We ran r²SCAN on K₂Pt (space group Fm3̄m, cubic) and found that its unit cell volume is 430.0 Å³, its number of formula units Z is 4 and its volume per atom is 35.83 Å³.